Zr2AgIn [Pmm2] | r²SCAN | electron-phonon coupling parameter: 0.470 | mean free path l$_e$ of conduction electrons at 300 K: 3.397 nm
orthorhombic LiAl$_3$ [Cmmm, no. 65], using the ZnAl$_3$ cell parameters | GGA-PBEsol | electron-phonon coupling parameter: 0.477 | mean free path l$_e$ of conduction electrons at 300 K: 13.96 nm